crystal & space group & system & theory & electronic heat capacity coefficient γ [mJ/(mol K²)] \\
\hline
triclinic MoOI$_{4}$ & P1, #1 & - & PBEsol+DMFT & 6.132 \\
μ-Mo$_{6}$Co$_{7}$ & - & at 4.5 GPa & PBEsol+DMFT & 54.35 \\
Co8Ga & I4/mmm & - & PBEsol+DMFT & 126.09 \\
trigonal Cu$_{3}$AlNi$_{2}$ & P3m1, #156 & - & PBEsol+DMFT & 14.214 \\